hybrid DFT (HSE06) gives NaTlMnCl4 (space group P21/m) a max abs(m) in Mn atomic spheres of 4.30 μB.
r2SCAN+SOC predicts that AlCoNb$_6$ (space group Pm-3) has a μ$_{orb}$ of Co (spins ∥ a) of 0.073 μB.
r2SCAN+rVV10 with HSE06 band edges predicts that 1L-HfSe$_3$/1L-PtSe$_2$ has a conduction-band edge of the top layer above that of the bottom layer of -0.569 eV.
r2SCAN+rVV10 predicts that Sr2CaBiN (space group P4/mmm) (at 300 K) has a median mean free path of heat carriers of 6.8 nm, a median phonon group velocity (heat-carrying modes) of 2.0 km s⁻¹ and a median phonon scattering time for heat-carrying modes of 5.5 ps.